| Crystal | Symmetry | System | Functional | Remark | Result |
|---|---|---|---|---|---|
| Rb3Ba2RhO6 | C2/m | - | r²SCAN | - | average Bader charge of Rb 0.81 e; average Bader charge of Ba 1.52 e; average Bader charge of Rh 1.74 e; average Bader charge of O -1.20 e |
| Cu2Cd3P10 | R3m | - | r²SCAN | - | Cd-site Vzz -5.65 ×10²¹ V/m²; Cd quadrupolar asymmetry parameter ηQ 0.56 |
| Si19Te8 | R3c | Ti on Si's site | r2SCAN, against HSE06's band edges | - | EC − ED 0.89 eV; acceptor level position above Ev 1.18 eV; ionisation energy of the defect's deepest level with respect to the closer band edge 0.52 eV |
| CsPtNpS3 | Cmcm | - | r2SCAN+rVV10 | - | magnetization 0.20 T; spin polarization P at the Fermi energy 40 % |
| Ba2CrN3 | P-1 | - | r²SCAN | - | electron effective mass 1.00 m_e |
| TiWGe2Si2 | C2 | - | MACE-MPA-0 (machine-learned potential) | - | formation energy per atom -0.3 eV per atom |
| Pm-3m HfIr3(100) grown on P4mm BaTiO3(100) | - | - | r2SCAN+rVV10 | this method failed a lab check: work of separation | separation work 3.35 J m-2 |
| K2NiF4-type dicalcium silicate | - | O self-interstitial (O_{i}), in the growth regime where the defect forms most readily | r2SCAN with HSE06 band edges | - | formation energy in the +1 charge state with the Fermi level at the valence band maximum 2.20 eV; formation energy in the 0 charge state with the Fermi level at the valence band maximum 2.90 eV; formation energy in the -1 charge state with the Fermi level at the valence band maximum 6.04 eV; formation energy in the -2 charge state with the Fermi level at the valence band maximum 9.19 eV |
| Ba4Th3PuN8 | R-3m | - | r²SCAN | - | formation energy per atom -1.3 eV per atom |
| germania | P21/c | (001) slab | r²SCAN | - | surface formation energy 1.4 J m-2 |
| Ag2CdZn3Ga2S8 | P1 | (011) slab, outermost layer AgS, subsurface CdS, from the bulk band edges | HSE06 | - | CBM depth below vacuum 3.9 eV |
| Rb3KF6 | C2/m | - | r²SCAN | - | effective mass of electrons along the crystallographic b axis 5.2 m_e; electron effective mass along [100] 23 m_e |